Within r²SCAN, ZrTiGe (P4/nmm) is found to have a convex hull distance ΔE$_{hull}$ of 0.0 meV/atom, an E$_{coh}$ of 5.58 eV atom⁻¹, an electronic density of states at the Fermi level N(E$_F$) of 0.45 per eV per atom, a bare Sommerfeld coefficient of 3.15 mJ/(mol K²) and a D$_{calc}$ of 6.43 g/cm^3. Within PBEsol+DMFT, RuWO$_5$ (I4mm) is found to have a γ$_{el}$ of 38.647 mJ/(mol K²). Mo$_2$BGe (P6$_3$/mmc) was studied in PBEsol+DMFT, where its γ$_{el}$ equals 4.776 mJ/(mol K²). Sc2Pd9Cu (P4/mmm) was studied in r²SCAN, where its convex hull distance ΔE$_{hull}$ equals 26 meV/atom, its E$_{coh}$ equals 4.66 eV atom⁻¹, its electronic density of states at the Fermi level N(E$_F$) equals 0.96 per eV per atom, its bare Sommerfeld coefficient equals 27.1 mJ/(mol K²) and its D$_{calc}$ equals 10.12 g/cm^3. Within r²SCAN, Li$_2$Pd$_4$HgGe (R-3m) is found to have a convex hull distance ΔE$_{hull}$ of 0.0 meV/atom, an E$_{coh}$ of 3.48 eV atom⁻¹, an electronic density of states at the Fermi level N(E$_F$) of 0.43 per eV per atom, a bare Sommerfeld coefficient of 8.08 mJ/(mol K²), a D$_{calc}$ of 10.06 g/cm^3 and a ΔE$_f$ with SOC of -0.505 eV atom⁻¹. Within r²SCAN+rVV10, Au$_4$Sn$_2$Bi$_3$ (C2/m) is found to have a convex hull distance ΔE$_{hull}$ of 46 meV/atom, an E$_{coh}$ of 3.33 eV atom⁻¹, an electronic density of states at the Fermi level N(E$_F$) of 0.44 per eV per atom, a bare Sommerfeld coefficient of 9.45 mJ/(mol K²), a D$_{calc}$ of 12.36 g/cm^3 and a ΔE$_f$ with SOC of -0.007 eV atom⁻¹. Within r²SCAN, CuMnTe$_3$ (P-1) is found to have a convex hull distance ΔE$_{hull}$ of 104 meV/atom, an E$_{coh}$ of 2.97 eV atom⁻¹, an electronic density of states at the Fermi level N(E$_F$) of 0.55 per eV per atom, a bare Sommerfeld coefficient of 6.45 mJ/(mol K²), a D$_{calc}$ of 6.66 g/cm^3 and a ΔE$_f$ with SOC of -0.182 eV atom⁻¹. Cr$_3$GaC (Cmcm) was studied in r²SCAN, where its convex hull distance ΔE$_{hull}$ equals 50 meV/atom, its E$_{coh}$ equals 4.22 eV atom⁻¹, its electronic density of states at the Fermi level N(E$_F$) equals 0.57 per eV per atom, its bare Sommerfeld coefficient equals 6.70 mJ/(mol K²) and its D$_{calc}$ equals 6.66 g/cm^3. Within r²SCAN, SrPd$_3$As (P4/nmm) is found to have a convex hull distance ΔE$_{hull}$ of 0.0 meV/atom, an E$_{coh}$ of 4.15 eV atom⁻¹, an electronic density of states at the Fermi level N(E$_F$) of 0.49 per eV per atom, a bare Sommerfeld coefficient of 5.75 mJ/(mol K²) and a D$_{calc}$ of 8.17 g/cm^3. Within r²SCAN+rVV10, Cs$_2$CuAmBr$_6$ (Fm-3m) is found to have a convex hull distance ΔE$_{hull}$ of 16 meV/atom, an E$_{coh}$ of 3.38 eV atom⁻¹, an electronic density of states at the Fermi level N(E$_F$) of 0.40 per eV per atom, a bare Sommerfeld coefficient of 9.5 mJ/(mol K²), a D$_{calc}$ of 5.28 g/cm^3 and a ΔE$_f$ with SOC of -1.663 eV atom⁻¹. Within PBEsol+DMFT, Nb$_4$Mn$_4$Ru$_4$Al$_3$Ga (P-43m) is found to have a γ$_{el}$ of 102.90 mJ/(mol K²). GaAl2N3 (Immm) was studied in PET-OMAD-S (machine-learned potential), where its lowest optical phonon frequency at Γ (imaginary shown as negative) equals 193.5 cm-1, its coefficient of linear expansion at room temperature averaged over the three principal axes equals 8.759 ×10⁻⁶ K⁻¹, its macroscopic Grüneisen parameter at room temperature equals 1.956, its molar heat capacity at constant pressure and 300 K equals 107.70 J/(mol K) and its third-law entropy at 298.15 K equals 81.72 J/(mol K).